Calculations on wurtzstannite CZTS with r2SCAN shifted to the HSE06 gap yield a calculated absorption edge offset above Eg of 0.07 eV, a direct optical absorption onset E_onset at 10 μm⁻¹ of 2.32 eV, a direct absorption coefficient at 589 nm of 8.0 per μm and an ideal solar conversion efficiency of a 0.5 micron thick PV cell without phonon-assisted absorption of 31.2 %.